First-principles data

| Crystal | Symmetry | System | Functional | Result |
|---|---|---|---|---|
| tetragonal Cr1 F6 Mg1 Tl2 | I4/mmm, No. 139 | - | r2SCAN+U | E_hull 51 meV per atom; density ρ 6.96 g/cc; E_form (SOC) -2.700 eV/atom |
| SrPdF5 | C2/c | - | r²SCAN | V_zz at the Sr nucleus 2.07 ×10²¹ V/m²; EFG asymmetry parameter η at the Sr site 0.43; Sr quadrupolar coupling magnitude 15.3 MHz; highest NQR transition frequency for Sr 2.51 MHz |
| rhombohedral Ag6 Al1 F12 | R-3, No. 148 | - | r²SCAN | V_zz at the Ag nucleus -6.83 ×10²¹ V/m²; EFG asymmetry parameter η at the Ag site 0.63; V_zz at the Al nucleus 0.41 ×10²¹ V/m²; EFG asymmetry parameter η at the Al site 0.00; Al quadrupolar coupling magnitude 1.44 MHz; highest NQR transition frequency for Al 0.433 MHz |
| Ti5Re24 | I-43m | - | r²SCAN | density of electronic states at ε_F 0.87 per eV per atom |
| tetragonal Ag1 K1 O1 | I4/mmm, No. 139 | fluorine substitutional on oxygen (F_O) | r2SCAN with HSE06 band edges | N_unpaired (q = +1) 0.00; N_unpaired (q = 0) 1; N_unpaired (q = -1) 0.00 |
| orthorhombic As1 Ba2 Mg1 Sb1 | Cmc21, No. 36 | mobile electrons | r2SCAN with spin–orbit coupling | S at carrier concentration 1e+18 cm⁻³ and T = 900 K -555 uV/K; S at carrier concentration 1e+19 cm⁻³ and T = 900 K -367 uV/K; S at carrier concentration 1e+20 cm⁻³ and T = 900 K -190 uV/K; S at carrier concentration 1e+21 cm⁻³ and T = 900 K -84 uV/K |
| triclinic B22 C4 Si3 | P1, No. 1 | - | r²SCAN | formation enthalpy -0.04 eV/atom |
| NaCaBi2 | P4/mmm | - | r2SCAN, with independent particles | k (film, λ = 365 nm) 1.57; Re(ñ) of the film at 365 nm 2.09 |
| orthorhombic B6 Mo1 Os1 Re1 | Ama2, No. 40 | - | HSE06 | calculated band gap 0.00 eV |
| rhombohedral As2 Ge1 Se4 | R-3m, No. 166 | - | r2SCAN+rVV10 | calculated logarithmic volume derivative of the minimum direct bandgap 5.31 eV; bulk modulus 38.2 GPa |
| paraelectric CsH2PO4 | - | - | r2SCANh, Reuss's bound, as under hydrostatic pressure | bulk modulus 22 GPa |
| tetragonal Cl4 Sr1 Zn1 | I41/a, No. 88 | - | r2SCAN+rVV10 | average volume per atom 24.9 Å3/atom |
| trigonal Ba3 S2 Se1 | P-3m1, No. 164 | - | HISS+SOC | calculated band gap 3.08 eV |
| YSc2InN4 | I4/mmm | - | PET-OMAD-S (machine-learned potential) | G_VRH 116.7 GPa; E_VRH 288.6 GPa; second-order elastic constant C11 333.0 GPa; second-order elastic constant C12 91.00 GPa; second-order elastic constant C13 114.9 GPa; second-order elastic constant C33 337.9 GPa |
| orthorhombic Rb2Cd3(SO4)3(OH)2·2H2O | Cmc21, No. 36 | - | r²SCAN | average volume per atom 12.8 Å3/atom |
| LaPdPtIn | R3m | - | r²SCAN | reflectance at 450 nm 40 %; reflectance at 550 nm 45 %; reflectance at 633 nm 49 %; reflectance at 650 nm 52 % |